First-principles data

SnSi3 (R3m) was studied in PBEsol, where its volume of the conventional unit cell (hexagonal axes, 12 atoms) equals 279.8 Å³. Within r2SCAN, molybdenum mononitride (P6$_3$/mmc) is found to have a volume of the conventional unit cell (Z = 4) of 79.88 Å³ and a volume per atom of 9.986 Å³. Within LDA, PdNi (R$\bar{3}$m) is found to have a volume of the conventional unit cell (hexagonal axes, 6 atoms) of 74.18 Å³. La4C2F5 (Immm) was studied in r2SCAN, where its volume of the conventional unit cell equals 409.4 Å³ and its number of formula units Z equals 2. Within PET-OMat-S (machine-learned potential), CuO (P42/mmc) is found to have a volume of the conventional unit cell (4 atoms) of 44.32 Å³ and a volume per atom of 11.08 Å³. Within PBEsol, Na5InF8 (C2/m) (remark: doubtful: it relaxed to a cell whose proportions differ from the given one's by over 8%) is found to have a volume of the conventional unit cell (28 atoms) of 420.1 Å³. inverse perovskite InSc$_3$N was studied in PET-OMat-S (machine-learned potential), where its volume of the conventional unit cell equals 89.48 Å³ and its number of formula units Z equals 1. UCaLi$_2$F$_8$ (I$\bar{4}$) was studied in r2SCAN+U, where its volume of the conventional unit cell (Z = 2) equals 299.0 Å³. Within r2SCAN, CoFe$_3$Ta$_2$ (R$\bar{3}$m) is found to have a volume of the conventional unit cell (hexagonal axes, 18 atoms) of 236.5 Å³. K$_2$H$_7$P$_3$O$_9$ (P$\bar{1}$) was studied in r2SCAN, where its volume of the conventional unit cell (Z = 2) equals 525.0 Å³ and its volume per atom equals 12.50 Å³. HfNbAlC (P3m1) was studied in r2SCAN, where its volume of the conventional unit cell equals 246.9 Å³, its number of formula units Z equals 4 and its volume per atom equals 15.43 Å³. Zn$_3$Pt$_2$Sc (P6/mmm) was studied in HSE06, where its volume of the conventional unit cell equals 98.07 Å³ and its number of atoms in the cell equals 6. Within r2SCAN, A15 RhCr$_3$ is found to have a volume of the conventional unit cell of 96.90 Å³ and a number of formula units Z of 2. PbGeSi4N8 (F-43m) was studied in PBEsol, where its volume of the conventional unit cell (56 atoms) equals 536.6 Å³. ScOI (P21/c) was studied in r2SCAN, where its volume of the conventional unit cell (12 atoms) equals 283.8 Å³. Ti$_3$O$_{13}$P$_3$ (P2$_1$/m) was studied in r2SCAN+U, where its volume of the conventional unit cell (Z = 2) equals 496.3 Å³. Within SevenNet-l3i5 (machine-learned potential), ferroelectric cesium dihydrogen arsenate is found to have a volume of the conventional unit cell (Z = 8) of 1073 Å³. Within r2SCAN, PdCo$_4$Fe (P2/m) is found to have a volume of the conventional unit cell of 70.81 Å³ and a number of atoms in the cell of 6. Y3Pd3Cu2 (Cmcm) was studied in r2SCAN, where its volume of the conventional unit cell equals 627.2 Å³, its number of atoms in the cell equals 32 and its volume per atom equals 19.60 Å³. Hf$_6$Sc$_8$N$_9$ (R$\bar{3}$m) was studied in r2SCAN, where its volume of the conventional unit cell (hexagonal axes) equals 959.8 Å³ and its number of atoms in the cell equals 69. AlIn$_3$As$_2$P$_2$ (P3m1) was studied in PET-OMat-S (machine-learned potential), where its volume of the conventional unit cell equals 211.6 Å³ and its number of formula units Z equals 1. Ag$_2$GeSeTe$_2$ (Cmc2$_1$) was studied in r2SCAN+D3(BJ), where its volume of the conventional unit cell equals 691.1 Å³, its number of formula units Z equals 4 and its volume per atom equals 28.80 Å³. Within r2SCAN, K2SrNiN6O12 (Fm-3) is found to have a volume of the conventional unit cell (88 atoms) of 1134 Å³ and a volume per atom of 12.88 Å³. PtRu$_9$ (P$\bar{6}$m2) was studied in r2SCAN, where its volume of the conventional unit cell equals 137.4 Å³ and its number of atoms in the cell equals 10. TlAsTe$_2$ (R3m) was studied in HSE06, where its volume of the conventional unit cell (hexagonal axes) equals 371.7 Å³ and its number of formula units Z equals 3. NiSiBO4 (I-4) was studied in r2SCAN+U, where its volume of the conventional unit cell equals 137.8 Å³, its number of atoms in the cell equals 14 and its volume per atom equals 9.840 Å³. Within PBE0, GaDy$_4$SbS$_9$ (Aea2) is found to have a volume of the conventional unit cell (120 atoms) of 2623 Å³. Pt$_6$CrTa (P$\bar{6}$m2) was studied in MACE-MPA-0 (machine-learned potential), where its volume of the conventional unit cell (8 atoms) equals 123.7 Å³ and its volume per atom equals 15.47 Å³. Within r2SCAN+rVV10, RbSn2Br5 (I4/mcm) is found to have a volume of the conventional unit cell of 1020 Å³ and a number of atoms in the cell of 32. Within PET-OMat-S (machine-learned potential), In$_3$MgLa$_4$ (R$\bar{3}$m) is found to have a volume of the conventional unit cell (hexagonal axes) of 747.2 Å³, a number of formula units Z of 3 and a volume per atom of 31.13 Å³. Within r2SCAN+D3(BJ)-ATM, Sn$_3$Ca$_2$O$_8$ (C2/m) is found to have a volume of the conventional unit cell of 357.4 Å³, a number of atoms in the cell of 26 and a volume per atom of 13.75 Å³. Within r2SCAN+rVV10, CdRbBrCl$_2$ (P4/mbm) is found to have a volume of the conventional unit cell of 570.2 Å³, a number of formula units Z of 4 and a volume per atom of 28.51 Å³.